DFT results

Q: What does vdW-DF3-opt1 give for CaIrRuGe2 in I-4m2, tetragonal?
A: The unit cell volume (10 atoms) is 176.3 Å³.

Task: estimate the DFT (r2SCAN) result for Zr3O3N2 in C2/c, monoclinic.
Answer: unit cell volume (Z = 4) 405.1 Å³

Task: estimate the PET-OMat-S (machine-learned potential) result for Mg5Se4Te in R3m, rhombohedral.
Answer: unit cell volume (hexagonal axes) 851.4 Å³ and number of formula units Z 3

Q: What does PET-OMat-S (machine-learned potential) give for Pt4Au2Ag3 in C2/m, monoclinic?
A: The unit cell volume is 300.3 Å³ and the number of atoms in the cell is 18.

Task: estimate the DFT (r2SCAN) result for CaMg6In6 in Immm, orthorhombic.
Answer: unit cell volume 626.6 Å³, number of atoms in the cell 26 and volume per atom 24.10 Å³

Q: What does r2SCAN+rVV10 give for Y-211 (BaY2CuO5)?
A: The unit cell volume is 487.1 Å³ and the number of atoms in the cell is 36.

Task: estimate the hybrid DFT (HSE06) result for CsLi2Bi in Pmmn, orthorhombic.
Answer: unit cell volume 268.4 Å³ and number of atoms in the cell 8

Q: What does hybrid DFT (HSE06) give for Rb2Al2SeS3 in P1, triclinic?
A: The unit cell volume is 241.6 Å³ and the number of formula units Z is 1.

Q: What does MACE-MPA-0 (machine-learned potential) give for Sb2S3 in P21/m, monoclinic?
A: The unit cell volume is 292.0 Å³, the number of atoms in the cell is 10 and the volume per atom is 29.20 Å³.

Task: estimate the hybrid DFT (HSE06) result for MoPt7 in P-6m2, hexagonal.
Answer: unit cell volume (8 atoms) 121.1 Å³ and volume per atom 15.13 Å³

Task: estimate the DFT (PBEsol) result for BSc3N4 in Imm2.
Answer: unit cell volume (Z = 2) 193.8 Å³

Task: estimate the DFT (r2SCAN) result for TiPdNi4 in F-43m, cubic.
Answer: unit cell volume 286.9 Å³, number of formula units Z 4 and volume per atom 11.95 Å³

Task: estimate the DFT (r2SCAN) result for TaMo3 in P2/m, monoclinic.
Answer: unit cell volume 64.60 Å³, number of atoms in the cell 4 and volume per atom 16.15 Å³

Q: What does DFT (r2SCAN) give for Co2NiGa3 in P-3m1, trigonal?
A: The unit cell volume is 70.92 Å³ and the number of atoms in the cell is 6.

Task: estimate the DFT (PBEsol) result for BeZnSiGeAs4 in C2, monoclinic.
Answer: unit cell volume (48 atoms) 986.5 Å³

Task: estimate the MS0 result for Ca2AgAuO4 in C2/m.
Answer: unit cell volume (Z = 2) 223.7 Å³ and volume per atom 13.98 Å³

Q: What does HISS give for In2GeO in I-42d, tetragonal?
A: The unit cell volume (Z = 4) is 339.9 Å³.

Q: What does rev-vdW-DF2 give for TaWSe2Te2 in P-6m2, hexagonal?
A: The unit cell volume is 141.9 Å³ and the number of atoms in the cell is 6.

Task: estimate the DFT (r2SCAN) result for ZnHfS3 in R-3c, rhombohedral.
Answer: unit cell volume (hexagonal axes) 626.2 Å³ and number of atoms in the cell 30

Task: estimate the PET-OMAD-S (machine-learned potential) result for ordered Zn0.25Cd0.75Te in Pm-3m, cubic.
Answer: unit cell volume (8 atoms) 208.2 Å³

Task: estimate the PET-OMat-S (machine-learned potential) result for AgCu3Ga2 in P3m1, trigonal.
Answer: unit cell volume 86.95 Å³, number of formula units Z 1 and volume per atom 14.49 Å³

Q: What does r2SCAN+rVV10 give for PbZr3O2 in Pc, monoclinic?
A: The unit cell volume is 1242 Å³ and the number of atoms in the cell is 72.

Q: What does DFT (PBEsol) give for Sr4Au4AsPBi2 in P3m1, trigonal?
A: The unit cell volume is 314.8 Å³ and the number of formula units Z is 1.

Q: What does DFT (r2SCAN) give for Ni3Sb2S2 in C2/m, monoclinic?
A: The unit cell volume is 485.8 Å³, the number of atoms in the cell is 28 and the volume per atom is 17.35 Å³.

Q: What does r2SCAN+D4 give for RuO2 in Pa-3?
A: The unit cell volume is 113.3 Å³ and the number of atoms in the cell is 12.

Task: estimate the PET-OMAD-S (machine-learned potential) result for Zr2AlC MAX phase in P63/mmc.
Answer: unit cell volume (Z = 2) 135.2 Å³ and volume per atom 16.90 Å³

Q: What does hybrid DFT (HSE06) give for CsLiGeF6 in P312, trigonal?
A: The unit cell volume (9 atoms) is 153.6 Å³.

Task: estimate the DFT (r2SCAN) result for M'-TmTaO4.
Answer: unit cell volume (Z = 2) 142.0 Å³ and volume per atom 11.83 Å³

Task: estimate the PET-OMAD-S (machine-learned potential) result for GeSiC2 in P-4m2, tetragonal.
Answer: unit cell volume 44.37 Å³ and number of formula units Z 1

Task: estimate the DFT (r2SCAN) result for Y4Zn3Ga in R-3m, rhombohedral.
Answer: unit cell volume (hexagonal axes, Z = 3) 544.2 Å³

Q: What does DFT (r2SCAN) give for Y3Co4As4 in Immm, orthorhombic?
A: The unit cell volume is 367.6 Å³ and the number of atoms in the cell is 22.

Q: What does SevenNet-l3i5 (machine-learned potential) give for BeAg2TiS4 in I-42m, tetragonal?
A: The unit cell volume (16 atoms) is 330.0 Å³.